Computed values

| Formula | Symmetry | System | Method | Remark | Result |
|---|---|---|---|---|---|
| hexagonal LaInSi | P6_3/mmc | - | r²SCAN | - | mean atomic volume 25 Å³ per atom |
| tetragonal Ag2Zn5Ga | I4mm | - | r²SCAN | - | EFG tensor eigenvalue V_zz for Ag 0.58 ×10²¹ V/m²; η_Q(Ag) 0.99; EFG tensor eigenvalue V_zz for Ga -4.94 ×10²¹ V/m²; η_Q(Ga) 0.00; modulus of the gallium nuclear quadrupole coupling e²Qq/h 20.4 MHz; highest ν_NQR(Ga) 10.2 MHz |
| monoclinic Hf4Nb2C3P3 | C2/c | - | r²SCAN | - | d_NN(Nb–C) 2.27 Å; d_NN(Hf–C) 2.30 Å; d_NN(Nb–P) 2.60 Å |
| hexagonal InTiSe2 | P-6m2 | - | HSE06 | - | highest Ti on-site moment magnitude within atom-centered spheres 0.78 Bohr magnetons |
| cubic Ni3CoS4 | P-43m | - | r²SCAN | - | mean atoms-in-molecules (AIM) charge on Ni 0.54 e; mean atoms-in-molecules (AIM) charge on Co 0.62 e; mean atoms-in-molecules (AIM) charge on S -0.56 e |
| PdH | Fm-3m | (100) surface, ending in PdH over PdH | r²SCAN | - | surface energy γ 1.0 J/m² |
| monoclinic AgGaSn | Cm | - | r²SCAN | - | d_NN(Ag–Ga) 2.73 Å; d_NN(Ga–Ga) 2.75 Å; d_NN(Ag–Sn) 2.88 Å; d_NN(Ga–Sn) 2.89 Å |
| tetragonal NaAlO2 | P4_12_12 | - | r²SCAN | - | EFG tensor eigenvalue V_zz for Na -1.41 ×10²¹ V/m²; η_Q(Na) 0.81; modulus of the sodium nuclear quadrupole coupling e²Qq/h 3.55 MHz; highest ν_NQR(Na) 1.96 MHz; EFG tensor eigenvalue V_zz for Al 0.45 ×10²¹ V/m²; η_Q(Al) 0.79 |
| cubic Ca4Fe | Pm-3m | - | HISS | doubtful: the run may have ended in a false, metastable or unconverged electronic or spin state | total magnetic moment per atom 0.4 μB/atom |
| monoclinic BaAgBiS3 | P2_1/m | - | r²SCAN shifted to the HSE06 gap with spin–orbit coupling | - | refractive index along the a axis at 589 nm 3.15; n(589 nm, E ⊥ ab) 3.24; b-axis refractive index at 589 nm 3.38 |
| monoclinic SbP2 | C2/m | - | r²SCAN+rVV10 | - | L* 72; redness (a*) 1; b* value 3; chroma in the CIE L*a*b* colour space 3 |
| Ba2NiRh | R3m | - | r²SCAN+rVV10 | - | L* 72; redness (a*) -2; b* value -3; chroma in the CIE L*a*b* colour space 3 |
| RuTe2 | Pa-3 | - | r²SCAN | - | stiffness coefficient c11 264 GPa; stiffness coefficient c12 47.6 GPa; stiffness coefficient c44 72.6 GPa |
| UPdSb2 | P4/nmm | Si substituting for Sb (4-fold site), 1 in 16 | PBEsol | - | unit-cell parameter a 4.291 Å; cell parameter along the c axis 9.398 Å; average distance from the dopant site to its 4 nearest neighbors 2.522 Å; relative variation of the volume per atom -0.964 % |
| monoclinic K2InGaSb2 | Cm | - | PET-MAD-S 1.6 (machine-learned potential) | - | lowest optical-branch frequency at the BZ center (negative for an imaginary mode) 64.40 cm⁻¹ |
| Ca2PtGa3 | Cm | - | r²SCAN | - | stiffness coefficient c46 11.6 GPa |